First-principles data

Q: What does OFR2 give for CdTlGaSe2Te2 (C2)?
A: The unit cell volume is 432.4 Å³ and the number of atoms in the cell is 14.

Q: What does r2SCAN+rVV10 give for (NO2)ClF6 (Cmmm)?
A: The unit cell volume (Z = 2) is 241.2 Å³.

Q: What does r2SCAN+D4 give for ZrV2H4 (I41/a)?
A: The unit cell volume is 230.2 Å³, the number of formula units Z is 4 and the volume per atom is 8.220 Å³.

Task: estimate the DFT-r2SCAN result for MgRuPtGa (Pmmm).
Answer: unit cell volume 57.56 Å³ and number of formula units Z 1

Task: estimate the DFT-PBEsol result for Y4Pt3Ga (Pmm2).
Answer: unit cell volume 174.6 Å³, number of atoms in the cell 8 and volume per atom 21.83 Å³

Task: estimate the DFT-PBE result for wurtzite InN (P63mc).
Answer: unit cell volume (Z = 2) 65.18 Å³

Q: What does PW91 give for Cd2ZnS2Se (P3m1)?
A: The unit cell volume is 150.1 Å³ and the number of atoms in the cell is 6.

Q: What does r2SCAN+rVV10 give for YSe2S (Cmcm)?
A: The unit cell volume is 350.1 Å³ and the number of atoms in the cell is 16.